formula & space group & system & functional & remark & result \\
\hline
α-selenium dioxide & - & - & DFT (LDA) & - & min. optical phonon freq. at Γ (imag. as negative) -68.00 cm⁻¹ \\
Ba2Rh & No. 164 & - & DFT-HSE06 & - & N(E) within ~0.2 eV of EF 0.569 states/eV per atom; average vF 5.188 10⁵ m/s \\
LaMgY3 & No. 12 & - & DFT-r2SCAN & - & number of electrons outside the atoms per formula unit 0.03 \\
ordered Zn1.5Cd0.5OSe & No. 5 & - & SevenNet-0 (machine-learned potential) & - & Debye temperature from elastic constants 252.9 K \\
La2Ir2Ga & C2/c & - & DFT-r2SCAN & - & unscreened plasma energy of the conduction electrons 2.27 eV; unscreened plasma energy (minimum over polarisation directions) 2.21 eV; energy of the lowest plasmon mode 12.60 eV; solar absorptivity of the opaque material 45 %; VLT (10 nm film) 26 %; width of the hyperbolic region 0.00 eV \\
Hf4In5Sc & No. 123 & V_Sc^0, periodic cell with 40 atoms & DFT-PBEsol & - & N(E) within ~0.4 eV of EF 0.654 states/eV per atom \\
Ge2La3Pd4 & No. 12 & - & DFT-r2SCAN & - & modulus of elasticity in shear 19.4 GPa; modulus of elasticity 54.1 GPa; Poisson's ratio 0.40; calculated density 7.95 g/cm3; bulk modulus (K) 84.9 GPa; universal anisotropy index (5G_V/GR + KV/KR − 6) 1.0 \\
Al2Au2O5Sr3 & No. 199 & temperature: 300 & Boltzmann equation in r2SCAN & - & directionally averaged lattice thermal conductivity κL at 300 K from the r2SCAN phonon BTE 0.79 W/m·K; lowest principal lattice thermal conductivity at 300 K from the phonon Boltzmann equation with r2SCAN force constants 0.79 W/m·K; ratio of largest to smallest principal lattice thermal conductivity at 300 K from the phonon Boltzmann equation at the r²SCAN level 1.00; mean phonon Γ/ω (r2SCAN, 300 K) 5.7 %; wave-like tunneling fraction of the lattice thermal conductivity at 300 K from the Boltzmann transport equation with r2SCAN 49.00 % \\
low-temperature Ge3Ru2 & - & at 600 kelvin & DFT-r2SCAN & - & lattice thermal conductivity 1.6 W/m·K; lattice thermal conductivity without isotope scattering 1.6 W/m·K; phonon thermal conductivity for a grain size of 100 nm 1.4 W/m·K; lattice heat diffusivity 0.58 mm²/s; constant-volume volumetric heat capacity ρc_v 2.67 MJ/(m³ K); anharmonic phonon linewidth as a percentage of phonon frequency (weighted by heat capacity) 3.4 \\
BZBP (Ba3ZnB5O10(PO4)) & No. 31 & at 600 kelvin & DFT-r2SCAN & - & cubic force at classical thermal amplitudes (% of harmonic) 18; four-phonon percentage of the total scattering rate of heat-carrying phonons 15; percentage of κ_lat carried by phonon coherences 51 \\
Mo-terminated cubic perovskite-type SrMoO3(001)/Bi(0001) interface & - & - & r2SCAN+rVV10 & - & interfacial work of separation 0.95 J m⁻²; work of adhesion Wad (at most 2γ_metal) 0.62 J m⁻²; Young–Dupré contact angle 0 °; film–substrate separation 2.78 Å \\
Cs3La2ScSe6 & No. 12 & - & r2SCAN+rVV10 & - & average Cs Bader charge 0.77 e; average La Bader charge 1.85 e; average Sc Bader charge 1.84 e; average Se Bader charge -1.31 e \\
AgCo8Fe & No. 13 & superlattice, 2/2 stacking & DFT-PBEsol & - & calculated density 9.450 g/cm3; average nearest-neighbor distance ⟨dNN⟩ 2.414 Å; lattice constant a 10.28 Å; b 5.055 Å; c-axis length 4.337 Å; conventional unit-cell parameter β 98.05 ° \\
TiS2(0001) (P-3m1)/NiF2(110) (P4_2/mnm) & - & - & r2SCAN+rVV10 & - & interfacial work of separation 0.302 J m⁻²; minimum atom–atom distance between film and substrate 2.94 Å; interface dipole barrier -0.153 eV \\
Ca2NbPt3Si4 & No. 115 & - & DFT-r2SCAN & - & ωp 3.31 eV; √⟨v_F²⟩ 4.32 ×10⁵ m/s; resistivity–mean free path product (ρλ) 21.8 ×10⁻¹⁶ Ω m²; min. plasma freq. 1.10 eV; max. plasma freq. 3.98 eV; product of resistivity and electron mean free path along the most favourable axis 15.4 ×10⁻¹⁶ Ω m² \\
PtCoO2(0001) (R-3m)/ZrSi2(021) (Cmcm) & - & - & r2SCAN+rVV10 & - & interfacial work of separation 5.83 J m⁻²; minimum atom–atom distance between film and substrate 2.19 Å; work function of PtCoO2 minus that of ZrSi2 0.44 eV \\
ZrTiMo2Si4 & Pm & - & DFT-PBEsol & - & formation energy -0.60 eV/atom \\
Ba2ScGaSe5 & Cmc21 & at 600 K & r2SCAN+rVV10 & - & median mean free path of heat carriers 11 nm; κ-weighted median phonon speed 1.7 km s⁻¹; κ-weighted median phonon relaxation time 5.4 ps \\
BaF7W & No. 11 & - & r2SCAN+U & has imaginary modes; without LO-TO splitting & maximum zone-center phonon frequency (no LO-TO splitting) 649 cm⁻¹ \\
Hf2FeAl & P4/mmm & - & r2SCAN + SOC & - & magnetocrystalline anisotropy K 1.65 MJ/m³; magnetocrystalline anisotropy energy 0.71 meV per magnetic atom \\
KF·2H2O & Pmc21 & Cl on O's site, site 2a at 0 0.3 0.29, in the growth that favours it most & r2SCAN+rVV10 with HSE06 band edges & - & formation energy in the +1 charge state with the Fermi level at the valence band maximum -1.60 eV; formation energy in the -1 charge state with the Fermi level at the valence band maximum 6.88 eV \\
AgZr4 & No. 139 & - & DFT-r2SCAN & - & modulus of elasticity in shear 40.5 GPa; modulus of elasticity 107 GPa; Poisson's ratio 0.32; calculated density 7.15 g/cm3; bulk modulus (K) 98.2 GPa; universal anisotropy index (5G_V/GR + KV/KR − 6) 1.0 \\
Nd10S19 & No. 86 & V_Nd, 8g position, fractional coordinates 0.06, 0.15, 0.9, growth environment where the defect forms most readily & r2SCAN with HSE06 band edges & - & defect formation energy at mid-gap 2.08 eV \\
Ir2MnNa2S6 & No. 12 & - & DFT-r2SCAN & - & formation energy -0.84 eV/atom \\